First-principles data

| crystal | symmetry | functional | remark | max-to-min anisotropy ratio of the phonon thermal conductivity at 300 K from r²SCAN BTE calculations | minimum over directions of the lattice thermal conductivity κ$_l$ at 300 K from r2SCAN Boltzmann transport [W/m-K] | orientation-averaged phonon thermal conductivity at 300 K from r²SCAN Boltzmann transport calculations [W/m-K] | average lattice thermal conductivity at 300 K for a grain size of 20 nm (r2SCAN) [W/m-K] |
|---|---|---|---|---|---|---|---|
| rhombohedral Gd$_3$YO$_6$ | R-3 | Boltzmann equation in r²SCAN | without scattering by spins | 1.10 | 9.52 | 10.13 | 2.77 |